DFT results

Mo1 Te4 V1 (space group P-3m1), -2% (0001) biaxial strain
functional: PBEsol+DMFT
largest lasting moment of a d shell in the paramagnet: 0.759 μB
largest instantaneous moment of a d shell: 2.005 μB
mass enhancement of the quasiparticles: 1.732

RuPt7 (space group Fm-3m)
functional: PBEsol+DMFT
largest lasting moment of a d shell in the paramagnet: 0.510 μB
largest instantaneous moment of a d shell: 1.726 μB
mass enhancement of the quasiparticles: 1.085

Mn3 Sn1 (space group P6_3/mmc), [0001]–[1-100] shear strain: +3.6%
functional: PBEsol+DMFT
largest lasting moment of a d shell in the paramagnet: 2.053 μB
largest instantaneous moment of a d shell: 2.707 μB

Ir1 Ni1 Y2 Zn1 (space group Imm2)
functional: PBEsol+DMFT
largest lasting moment of a d shell in the paramagnet: 0.038 μB
largest instantaneous moment of a d shell: 0.984 μB
mass enhancement of the quasiparticles: 1.056